Simulation summary

- ScRhCuSn (space group F-43m): r2SCAN energy above hull 103 meV/atom, cohesive energy 4.77 eV/atom, states at Fermi level 0.48 per eV per atom, unenhanced Sommerfeld coefficient 4.48 mJ/(mol K²), density 8.36 g/cm³, formation energy with spin-orbit coupling -0.607 eV/atom